Simulation summary

Formula  Symmetry  Theory  Remark  Result
KNa2AcBr6  R3, No. 146  r2SCAN+rVV10  -  volume of the unit cell (hexagonal axes, 30 atoms) 1028 Å³; volume per atom 34.25 Å³
As2I2F11  C2  vdW-DF2  -  unit-cell volume (Z = 2) 533.1 Å³
Ag2ZrP2  P-3m1, No. 164  DFT-LDA  -  unit-cell volume (Z = 1) 86.84 Å³
Bi2MoO5I2  Amm2, No. 38  r2SCAN+rVV10  -  volume of the unit cell (20 atoms) 443.8 Å³
Ca2CdP2  Cmc2_1, No. 36  HSE06 hybrid DFT  -  volume of the unit cell 477.2 Å³; number of formula units Z 4
InAlSb2  R3m, No. 160  DFT (PBEsol)  -  unit cell volume (hexagonal axes) 382.6 Å³; number of formula units Z 3; volume per atom 31.88 Å³
C5H9N2O8Tb  C222_1, No. 20  r2SCAN+rVV10  -  unit cell volume 1027 Å³; number of atoms in the cell 100
NbNiRuIr  Pmmm, No. 47  r2SCAN meta-GGA  -  volume of the conventional unit cell 55.36 Å³; number of atoms in the cell 4
Rb2ClF  P4/mmm, No. 123  DFT-LDA  -  unit cell volume 110.4 Å³; number of atoms in the cell 4
SnAs3  Pmm2, No. 25  DFT-LDA  -  unit cell volume (Z = 1) 86.70 Å³
Ag3Ga(PO4)2  C2/m, No. 12  r2SCAN meta-GGA  -  cell volume (Z = 2) 330.4 Å³; volume per atom 11.80 Å³
ErMg3  Pm-3m, No. 221  DFT (PBEsol)  -  volume of the conventional unit cell (Z = 1) 97.24 Å³
BaYLiSe3  P2_1/m, No. 11  r2SCAN meta-GGA  -  unit cell volume (12 atoms) 334.5 Å³; volume per atom 27.88 Å³
RbAgBi2Br8  P-1, No. 2  r2SCAN+rVV10  -  unit-cell volume (Z = 1) 415.2 Å³; volume per atom 34.60 Å³
HfThI8  I-4m2  r2SCAN meta-GGA  -  unit cell volume 783.7 Å³; number of formula units Z 2
Ti4Mn2AlC5  P6_3/mmc, No. 194  r2SCAN meta-GGA  -  cell volume V (24 atoms) 254.4 Å³; volume per atom 10.60 Å³
InB2As3  P3m1, No. 156  r2SCAN meta-GGA  -  cell volume 111.1 Å³; number of formula units Z 1
AgVF6  C2/m, No. 12  DFT (PBEsol)  -  unit cell volume (16 atoms) 254.4 Å³
AcGaGe  P3m1  r2SCAN meta-GGA  -  cell volume V 77.61 Å³; number of atoms in the cell 3
ordered MgSi0.5Ge0.5P2  I-4, No. 82  DFT (PBEsol)  -  cell volume V (16 atoms) 341.0 Å³
Fe3Ru  Pm-3m, No. 221  DFT (PBEsol)  doubtful  cell volume V 43.20 Å³; number of formula units Z 1
TaS3  P2_1/m, No. 11  rev-vdW-DF2  -  volume of the unit cell 297.9 Å³; number of atoms in the cell 16
NbTe2Br6  P-1, No. 2  r2SCAN meta-GGA  -  conventional cell volume (Z = 2) 724.1 Å³
GaAlSb2  P3m1, No. 156  DFT (PBEsol)  -  volume of the unit cell 115.8 Å³; number of formula units Z 1